N₂SeZr₂ (P6₃/mmc), Fe_Zr center; r2SCAN with HSE06 band edges (remark: further charges may be stable); spectral width of the emission at T = 300 K (e⁻ capture, initial q = 0) 0.43 eV
Lu₁₁O₂₄Y₅ (P1); DFT-r2SCAN; number of electrons in occupied 2p states per O atom 4.9; normalized first moment of the occupied O 2p projected density of states about the VBM -1.90 eV
B₂Co₂Zr (I4/mmm); DFT-r2SCAN; interband contribution to ε2 at 0.5 eV 15; interband contribution to ε2 at 0.75 eV 14; interband contribution to ε2 at 1 eV 17; interband contribution to ε2 at 1.25 eV 20; interband contribution to ε2 at 1.5 eV 21; interband contribution to ε2 at 2 eV 24
Ca₂O₄Pd (Pbam), Oᵢ center; DD-RSH-CAM (remark: further charges may be stable); (0/-1) defect level above the top of the valence band 2.76 eV; (0/-1) defect level below the bottom of the conduction band 0.76 eV
C₁₅H₁₀Br₂N₂O₂ (P1̄); DFT-HSE06; calculated direct band gap 2.84 eV; calculated Eg^SOC 2.83 eV
Se₅SnZn₃ (P3m1); r2SCAN+rVV10; E_form -0.7 eV/atom
L12 Al₃Ho, negative charge carriers (e⁻); DFT-HSE06; S (900 K, doping 1e+18 cm⁻³) -1 μV K⁻¹; S (900 K, doping 1e+19 cm⁻³) -1 μV K⁻¹; S (900 K, doping 1e+20 cm⁻³) -1 μV K⁻¹; S (900 K, doping 1e+21 cm⁻³) 0 μV K⁻¹
C20H20Br4I2N4 (P-1); r2SCAN+rVV10; stiffness coefficient c11 16.5 GPa; stiffness coefficient c12 9.2 GPa; stiffness coefficient c13 8.6 GPa; stiffness coefficient c22 34.1 GPa; stiffness coefficient c23 12.9 GPa; stiffness coefficient c33 18.4 GPa
Al₅BaCuIr (Imm2); PBEsol + spin-orbit coupling; electron–phonon coupling constant λ 0.30; Σλ_ν/λ for the three lowest phonon branches (ν = 1–3) 22 %; critical temperature for superconductivity 0.00 K; superconducting critical temperature Tc (anisotropic calculation) 0.00 K; Sommerfeld constant γ including the electron-phonon factor (1 + λ) 7.3 mJ/(K² mol of formula units); density of states at the Fermi level for both spins 0.30 per eV per atom
Al₄CoPt₂ (R3̄m); DFT-r2SCAN; total magnetic moment per atom 0.0 μ_B/atom
Li₂O₃Ta (C2/m); DFT-HSE06; clamped-ion dielectric permittivity ε(∞) 4.45; optical index n 2.11; birefringence Δn 0.599; below-gap reflectance 0.127; electronic polarizability αe 7.32 Å³ per formula unit
a-La₁₈.₂Al₉.₃Hf₇.₆Zr₇.₂O₃₁.₁N₂₆.₅; r2SCAN+rVV10 (remark: a learned potential made the glass); harmonic cV at 500 K 0.397 J/g·K; harmonic cV at 600 K 0.409 J/g·K
Pmc21 AlGaN2(010) on Fm-3m TaC(100); r2SCAN+rVV10 (remark: carriers leaked into the film; an idealized interface; this method failed its lab check); inverse interface capacitance (electronic and ionic response) -1.7 m²/F; relaxed-ion equivalent oxide thickness change ΔEOT -0.6 Å
TaW₃ (P4/mmm); DFT-r2SCAN; elastic stiffness coefficient c13 191.5 GPa; elastic stiffness coefficient c33 488.3 GPa; elastic stiffness coefficient c44 115.7 GPa; Poisson's ratio (Voigt–Reuss–Hill average) 0.309; aggregate compressional wave velocity VP 4.979 km s⁻¹; polycrystalline transverse sound velocity 2.617 km s⁻¹
Cd₂Pb₂Se₅Sn (P1); DFT-PBEsol; energy difference ΔE with respect to the C2/m ordered configuration -1.781 meV/atom
La2RhPt7Ge (Amm2); DFT-r2SCAN; average Bader volume per La atom 20.1 Å3; average Bader volume per Rh atom 18.7 Å3; average Bader volume per Pt atom 19.3 Å3; average Bader volume per Ge atom 13.8 Å3
Al₄NiSr (Pmma); DFT-r2SCAN; interband contribution to ε2 at 3 eV 17; interband contribution to ε2 at 5 eV 6.4
BaCsPaS₄ (I4mm); r2SCAN+rVV10 shifted to the HSE06 gap; calculated absorption onset energy minus bandgap 0.66 eV; energy at which direct absorption first reaches 10 per micrometre 3.04 eV; absorption coefficient at 589 nm from direct transitions 0.00 per μm; maximum theoretical PV efficiency for a 0.5-micrometer-thick absorber (direct absorption only) 5.8 %
HfCo6Zn6 (Immm); DFT-r2SCAN; atomic volume 13 Å³/atom
GaGeKS₃Se (P1); DFT-r2SCAN; ρ 3.142 g cm⁻³; nearest-neighbor distance averaged over all atoms 2.382 Å; lattice constant a 6.255 Å; cell length b 6.319 Å; c-axis length 6.350 Å; average distance from S to its 2 nearest neighbors 2.265 Å
GaIn₆P₇ (R3); DFT-r2SCAN; lattice constant a 10.92 Å; c-axis length 10.12 Å; ρ 4.648 g cm⁻³; nearest-neighbor distance averaged over all atoms 2.488 Å
Ba3Zn2Sn3Pb (Cm); DFT-HSE06; E_form -0.6 eV/atom
AlFeNiSc (F4̄3m); DFT-r2SCAN; lightness (L*) 75; CIELAB red-green coordinate a* 5; b* 3; chroma in the CIE L*a*b* colour space 5
Hf2TaPt6 (Cmcm), (100) surface; DFT-r2SCAN; surface energy 2.0 J m-2